DFT results

[r²SCAN] TiMnPb2O6 (I4mm, no. 107): total magnetic moment = 0.00 μB per formula unit
[r2SCAN+rVV10] Mg4AsCl5 (Cmmm): total magnetic moment = 0.00 μB per formula unit
[r2SCAN+U+rVV10] VMnCuO4 (Cmcm, no. 63): total magnetic moment = 0.00 μB per formula unit
[r2SCAN+rVV10] gamma-MnSe: total magnetic moment = 0.00 μB per formula unit
[PBEsol+SOC] C15 LaCo2 (Fd-3m) (remark: another spin order may be lower): total magnetic moment = 1.21 μB per formula unit
[r2SCAN+rVV10] CdMg2TeSe2 (P3m1, no. 156): total magnetic moment = 0.00 μB per formula unit
[r2SCAN+rVV10] KCl3 (P21/c, no. 14): total magnetic moment = 0.00 μB per formula unit
[r2SCAN+rVV10] Sc2Co2Se5 (I4/mmm, no. 139): total magnetic moment = 0.00 μB per formula unit
[BLYP] Nb2NiO6 (Pbcn, no. 60): total magnetic moment = 2.00 μB per formula unit
[DFT-LDA] NiPtCo2Fe2 (P4/mmm, no. 123) (remark: another spin order may be lower): total magnetic moment = 10.02 μB per formula unit
[GGA-PBE] In2MnPbTe4 (I-42m): total magnetic moment = 0.00 μB per formula unit
[r²SCAN] CdSeS (P213): total magnetic moment = 0.00 μB per formula unit
[GGA-PBEsol] AlMn2Mo (Fm-3m, no. 225): total magnetic moment = 1.03 μB per formula unit
[r²SCAN] AlInCs2O4 (I-4, no. 82): total magnetic moment = 0.00 μB per formula unit
[HSE06+D3] InBi3S6 (P21/m, no. 11): total magnetic moment = 0.00 μB per formula unit
[r²SCAN] GaMn2Si (P21, no. 4): total magnetic moment = 0.00 μB per formula unit
[r2SCAN+rVV10] ZnSe (Fm-3m, no. 225): total magnetic moment = 0.00 μB per formula unit
[r2SCAN+rVV10] NbBiSrO5 (P21/c, no. 14): total magnetic moment = 0.00 μB per formula unit
[r²SCAN] Ta3RuS8 (Imm2, no. 44): total magnetic moment = 0.00 μB per formula unit
[r2SCANh] Ca7Ta16PoO48 (Cm): total magnetic moment = 0.00 μB per formula unit
[LC-ωPBE] C8H20AsLiO4 (C2/c, no. 15) (remark: another spin order may be lower): total magnetic moment = 2.00 μB per formula unit
[PBE+U] FeCdCsF6 (Imma, no. 74): total magnetic moment = 0.00 μB per formula unit
[r²SCAN] Sc2SiS (Cmcm, no. 63): total magnetic moment = 0.00 μB per formula unit
[GGA-PBEsol] CuMnCo2Sc2Ge4 (C222, no. 21) (remark: another spin order may be lower): total magnetic moment = 2.42 μB per formula unit